C4H5CdN2O4P (P21/c, no. 14), (100) slab, terminated by H (out of CHN), with CN (out of CHN) and C2H2 beneath
functional: r²SCAN+rVV10
cleavage energy: 16.7 meV/Å²
tensile surface stress averaged over directions: 0.2 N/m